| Compound | Theory | Rms displacement at 298 K (Dy, a) [Å] | Rms displacement at 298 K (Dy, b) [Å] | Rms displacement at 298 K (Dy, c) [Å] | Rms displacement at 298 K (Fe, a) [Å] | Rms displacement at 298 K (Fe, b) [Å] | Rms displacement at 298 K (Fe, c) [Å] |
|---|---|---|---|---|---|---|---|
| perovskite DyFeO₃ | r2SCAN+U | 0.061 | 0.071 | 0.069 | 0.063 | 0.061 | 0.063 |